{"compound": "Ca₅Mg", "space_group": "C2/m", "method": "GGA-PBEsol", "unit cell volume (12 atoms) [Å³]": 447.3}
{"compound": "BaGa₂SiS₆", "space_group": "P1", "method": "HSE", "unit cell volume (Z = 1) [Å³]": 234.5}
{"compound": "InPbS3", "space_group": "P-31m", "method": "rVV10", "unit cell volume [Å³]": 291.3, "number of formula units Z": 2}
{"compound": "Nb₅CrMn₄", "space_group": "P4/mmm", "method": "GGA-PBEsol", "unit cell volume (10 atoms) [Å³]": 139.9}
{"compound": "SnPt₃S₈", "space_group": "P3̄m1", "method": "r2SCAN+D3(BJ)", "unit cell volume [Å³]": 235.6, "number of formula units Z": 1}
{"compound": "V4Co3Ru", "space_group": "Im-3m", "method": "HSEsol", "unit cell volume (16 atoms) [Å³]": 194.5}
{"compound": "copper zinc germanium sulfide (Cu₂ZnGeS₄)", "space_group": "P4̄2m", "method": "GGA-PBEsol", "unit cell volume [Å³]": 145.6, "number of formula units Z": 1, "volume per atom [Å³]": 18.20}
{"compound": "HfCoNiSi₂", "space_group": "P4/nmm", "method": "GGA-PBEsol", "unit cell volume [Å³]": 130.9, "number of atoms in the cell": 10, "volume per atom [Å³]": 13.09}